Task: estimate the r²SCAN result for TiRhLiO4 in Imma, no. 74.
Answer: b-axis hole mass mh,b 1.3 m0, mh* along c 1.9 m0 and hole effective mass along the a axis 3.9 m0

Task: estimate the r²SCAN result for KRbTeO3 in P321, no. 150.
Answer: hole effective mass in the ab plane 13 m0 and mh* along c 2.8 m0

Q: What does r²SCAN give for GaCuOS in P21/c, no. 14?
A: The mh* along c is 1.0 m0, the b-axis hole mass mh,b is 1.6 m0 and the mh* normal to the bc plane is 35 m0.

Q: What does r²SCAN give for HfAgGeO5 in C2/c, no. 15?
A: The b-axis hole mass mh,b is 5.7 m0, the hole effective mass at 11° from the a axis is 7.9 m0 and the effective mass of holes at 11° to the ab-plane normal is 19 m0.

Task: estimate the r²SCAN result for NpPmLi2O6 in R-3, no. 148.
Answer: hole effective mass in the ab plane 3.0 m0 and mh* along c 4.0 m0

Q: What does r²SCAN give for BiRhO3 in R3c?
A: The hole effective mass in the ab plane is 1.7 m0 and the mh* along c is 1.5 m0.

Task: estimate the r²SCAN result for ThNa2K2O4 in C2/m, no. 12.
Answer: effective mass of holes at 10° to the ab-plane normal 2.7 m0 and b-axis hole mass mh,b 34 m0

Q: What does r²SCAN give for Yb(CH3ON)2(HCO2)3 in C2, no. 5?
A: The effective mass of holes at 22° to the ab-plane normal is 3.4 m0, the b-axis hole mass mh,b is 15 m0 and the m*h (3° off [10−1]) is 20 m0.

Q: What does r²SCAN give for AgSbF6 in P42/mcm?
A: The hole effective mass in the ab plane is 6.8 m0 and the mh* along c is 5.2 m0.

Task: estimate the r²SCAN+rVV10 result for SnPuKS3 in P21/m, no. 11.
Answer: b-axis hole mass mh,b 0.67 m0 and hole effective mass at 2° from the a axis 27 m0

Task: estimate the r²SCAN+rVV10 result for SnGa6Te10 in C2, no. 5.
Answer: b-axis hole mass mh,b 0.66 m0, effective mass of holes at 5° to the ab-plane normal 1.2 m0 and hole effective mass at 5° from the a axis 5.5 m0

Task: estimate the r²SCAN+rVV10 result for C6H11AlCl2O in P-1, no. 2.
Answer: m*h (16° off [101]) 3.3 m0 and m*h (26° off [110]) 3.4 m0